formula & space group & case & theory & remark & result \\
\hline
c-elemental silicon & - & H in an interstitial position next to H in an interstitial position & hybrid DFT (HSE06) & shallow levels aren't counted & sole stable charge state q 0 e \\
orthorhombic lanthanum copper oxide (La$_2$CuO$_4$) & No. 64 & - & DFT (r2SCAN) & - & VB1–VB2 splitting in the spin channel of the VBM 0.31 eV \\
Ti$_4$AlN$_3$ MAX phase & - & interstitial N diffusion, path: the easiest & r2SCAN on a learned potential's paths & - & migration energy 1.90 eV \\
hexagonal InIrNb & No. 189 & - & DFT (r2SCAN) & - & resistivity–mean free path product along the worst axis 42.4 ×10⁻¹⁶ Ω m² \\
RbLiNpO3 & Cmcm & - & r2SCAN+U & - & magnitude of the Li quadrupole coupling constant 0.138 MHz; highest zero-field quadrupole resonance frequency of the Li nuclei 0.076 MHz \\
BiSbTe$_2$Se & - & sheet & PBE0@PBE & - & calculated largest E$_g$ near the Fermi energy 1.659 eV; calculated gap between the highest occupied and lowest unoccupied levels 1.659 eV \\
orthorhombic Ag$_2$Sr$_3$Sb$_3$ & No. 63 & - & r2SCAN+rVV10 & - & average imaginary part of the interband relative permittivity (800–2500 nm) 9.3 \\
orthorhombic Al$_2$InRhSc$_3$Ge$_2$ & No. 38 & - & DFT (r2SCAN) & - & color coordinate L* 75; a* coordinate in CIELAB color space 0.00; CIELAB yellow-blue coordinate b* -2; C* 2 \\